Computed values

Compound	Space group	System	Method	Result
Co<sub>5</sub>LaP<sub>3</sub>	Cmcm, No. 63	Cl dopant on a P site (6-fold site), site fraction 1/12	DFT (PBEsol)	substitution energy 2.9 eV
RuPd4PtSi3	Amm2	-	HISS	DOS near E<sub>F</sub> (about ±0.2 eV) 0.231 states/eV per atom
RbLiO	I41/acd	-	HSE06 hybrid DFT	E<sub>f</sub> -1.4 eV atom⁻¹
ordered SrSi<sub>0.5</sub>Ge<sub>0.5</sub>H<sub>6</sub>	R-3m, No. 166	-1.2% biaxial strain parallel to (0001)	r2SCAN meta-GGA	computed band gap E<sub>g</sub> 1.7 eV
HfScN<sub>2</sub>	R-3m, No. 166	-	r2SCAN meta-GGA	interband contribution to ε<sub>2</sub> at 3 eV 1.0; interband contribution to ε<sub>2</sub> at 5 eV 4.9
VCrRu	Amm2	-	r2SCAN meta-GGA	magnetization 0.31 T; spin polarization at the Fermi level 70 %
Li4MnSn2Se7	Cc	-	r2SCAN+rVV10	elastic tensor component C<sub>11</sub> 55.0 GPa; elastic tensor component C<sub>12</sub> 23.5 GPa; elastic tensor component C<sub>13</sub> 28.7 GPa; elastic tensor component C<sub>22</sub> 46.6 GPa; elastic tensor component C<sub>23</sub> 23.0 GPa; elastic tensor component C<sub>33</sub> 49.1 GPa
ordered Rb<sub>0.5</sub>K<sub>0.5</sub>RhO<sub>2</sub>	P-6m2, No. 187	-	r2SCAN shifted to the HSE06 gap	refractive index in the long-wavelength limit 2.31; clamped-ion dielectric permittivity ε(∞) 5.34; index of refraction n for 589 nm light 2.42; long-wavelength birefringence 0.341; birefringence at a wavelength of 589 nm 0.418; Abbe coefficient 15
Ga<sub>4</sub>Cu<sub>3</sub>NiCa<sub>2</sub>	P-4m2, No. 115	-	r2SCAN meta-GGA	mean atoms-in-molecules (AIM) charge on Ca 1.41 e; mean atoms-in-molecules (AIM) charge on Ni -0.49 e; mean atoms-in-molecules (AIM) charge on Cu -0.55 e; mean atoms-in-molecules (AIM) charge on Ga -0.17 e
Au<sub>6</sub>SrBa<sub>8</sub>	R-3, No. 148	-	r2SCAN+rVV10	N(E<sub>F</sub>) with SOC 0.54 per eV per atom
Rb2LiAsI6	I4	-	r2SCAN+rVV10	E<sub>f</sub> -1.0 eV atom⁻¹
GaInTe<sub>3</sub>	Cmc2<sub>1</sub>, No. 36	uniaxial strain ∥ [100]: +4.5%	DFT-LDA	minimum optical phonon frequency ω<sub>min</sub> at the Γ point (imaginary modes negative) 24.77 cm⁻¹